Ta4Ni9Cu3 (space group #25) was studied in r2SCAN meta-GGA, where its cell volume per atom equals 12.2 Å3/atom.